Within HSE, a random alloy of Zn0.25Mg0.75GeAs2 in I-42d is found to have a calculated bandgap of 1.3 eV. TaO in I-4m2 was studied in r²SCAN, where its calculated bandgap equals 0.0 eV. MgHg5SeTe5 in P3m1 was studied in SCAN0, where its calculated bandgap equals 0.8 eV. Eu3Sb4S9 in Pnma was studied in HSE, where its calculated bandgap equals 0.8 eV.